Within r2SCANh, TaBaO₃ (Pm3̄m) is found to have a volume of the conventional unit cell (Z = 1) of 68.10 Å³ and a volume per atom of 13.62 Å³.

Within PET-OMat-S (machine-learned potential), NbCr₃Ta₂C₆ (Pmmm) is found to have a volume of the conventional unit cell (12 atoms) of 123.6 Å³.

WLi₂O₄ (P1̄) was studied in PBEsol, where its volume of the conventional unit cell (14 atoms) equals 149.0 Å³.

Ti₄CN₃ (Pmmm) was studied in LDA, where its volume of the conventional unit cell (Z = 1) equals 73.98 Å³.

Within PET-OMAD-S (machine-learned potential), TiRhIrIn (F-43m) is found to have a volume of the conventional unit cell (Z = 4) of 246.3 Å³.

zinc blende BP was studied in LDA, where its volume of the conventional unit cell equals 90.72 Å³, its number of atoms in the cell equals 8 and its volume per atom equals 11.34 Å³.

Within r2SCAN+rVV10, Y₈AsP₃Te₄ (R3̄m) is found to have a volume of the conventional unit cell (hexagonal axes) of 1244 Å³ and a number of atoms in the cell of 48.

Na₃KO₂ (Pn3̄m) was studied in WC, where its volume of the conventional unit cell equals 197.0 Å³, its number of formula units Z equals 2 and its volume per atom equals 16.42 Å³.